DFT results

formula  space group  theory  remark  result
Cs₂TlAsCl₆  P2₁/c, no. 14  r2SCAN+rVV10  -  cell volume (20 atoms) 642.6 Å³
Zn₆S₃Se₂Te  P3m1, no. 156  HSE06  -  unit cell volume 269.6 Å³; number of formula units Z 1
MoSn₂  I4/mmm, no. 139  MACE-MPA-0 (machine-learned potential)  -  volume of the conventional unit cell (6 atoms) 117.4 Å³; volume per atom 19.56 Å³
Y₄STe₅  C2/m, no. 12  HISS  -  cell volume V 660.5 Å³; number of atoms in the cell 20; volume per atom 33.03 Å³
SrMgPtGe₂  I4̄m2, no. 119  PBEsol  -  volume of the conventional unit cell (Z = 2) 200.8 Å³
AuCu₃  I4/mmm, no. 139  AM05  -  conventional cell volume (8 atoms) 102.4 Å³
Y6O  P-31m  TPSS  -  volume of the conventional unit cell (7 atoms) 190.2 Å³
Rh₂CoSn  I4/mmm, no. 139  r²SCAN  -  volume of the unit cell (8 atoms) 117.6 Å³
GeSi3O8  Immm  PET-OMAD-S+D3(BJ) (machine-learned potential)  -  cell volume V 195.3 Å³; number of formula units Z 2; volume per atom 8.137 Å³
Ni3Au2AgGe2  Amm2  PBEsol  -  unit cell volume (16 atoms) 229.0 Å³; volume per atom 14.31 Å³
ZrFe₄Si₂  P4₂/mnm, no. 136  r²SCAN  doubtful  conventional cell volume (Z = 2) 186.6 Å³
MoRu₅  Cmmm, no. 65  HSE06  -  unit cell volume (Z = 2) 163.2 Å³
Ba2OHI  C2/m  HSE06  -  cell volume (Z = 4) 578.0 Å³
Ca2MgHg3O6  C2/m  r²SCAN  -  unit-cell volume 380.2 Å³; number of formula units Z 2; volume per atom 15.84 Å³
Co3InSn5  P6/mmm  r²SCAN  -  unit cell volume 185.2 Å³; number of formula units Z 1
FeTi2O5  Cmcm  r2SCAN+U  -  unit-cell volume (32 atoms) 371.8 Å³; volume per atom 11.62 Å³
chalcostibite copper antimony disulfide  -  MACE-MPA-0 (machine-learned potential)  -  volume of the unit cell (16 atoms) 341.8 Å³
InGaSeTe  R3m, no. 160  PBE+D3  -  cell volume V (hexagonal axes, 12 atoms) 367.8 Å³
PaUC₂  R3̄m, no. 166  r²SCAN  -  unit cell volume (hexagonal axes, Z = 3) 190.7 Å³
titanium arsenide  P6̄m2, no. 187  r²SCAN  -  unit cell volume (2 atoms) 35.16 Å³
WRu₃Si₂  P4/mmm, no. 123  HISS  -  unit cell volume (6 atoms) 76.49 Å³; volume per atom 12.75 Å³
hexagonal zirconium monoxide  -  LDA  -  conventional cell volume (Z = 3) 74.14 Å³; volume per atom 12.36 Å³
Y₄Hf₃Zr₃O₁₈  Cm, no. 8  BEEF-vdW  -  conventional cell volume 808.7 Å³; number of formula units Z 2
SiSbTe₃  R3̄, no. 148  optB86b-vdW  -  unit-cell volume (hexagonal axes, Z = 6) 962.0 Å³
Al2W5  R-3m  r2SCAN+D3(BJ)  -  unit cell volume (hexagonal axes, Z = 3) 322.9 Å³; volume per atom 15.38 Å³
LuGeTeO₆  P312, no. 149  PBEsol  -  unit cell volume 109.8 Å³; number of atoms in the cell 9
Ni₂GeSi  P4/mmm, no. 123  MACE-MPA-0 (machine-learned potential)  -  unit-cell volume (4 atoms) 51.04 Å³
BaLa₂SnOS  P4/nmm, no. 129  r2SCAN+rVV10  -  unit cell volume (Z = 2) 344.9 Å³
Sn₇S₆Te  R3̄m, no. 166  r²SCAN  -  volume of the unit cell (hexagonal axes) 1072 Å³; number of atoms in the cell 42; volume per atom 25.53 Å³
Cr₂RuC₂  Cmcm, no. 63  r²SCAN  -  unit-cell volume 197.2 Å³; number of atoms in the cell 20
V₆Cu₃Ag  Amm2, no. 38  PBEsol  -  conventional cell volume (20 atoms) 257.5 Å³
InGa5N6  P3m1  MACE-MPA-0 (machine-learned potential)  -  unit-cell volume 147.9 Å³; number of atoms in the cell 12; volume per atom 12.33 Å³